DFT results

crystal, symmetry, method, B0 [GPa]
lithium cadmium borate (LiCdBO₃), P1̄, DFT-r2SCAN, 87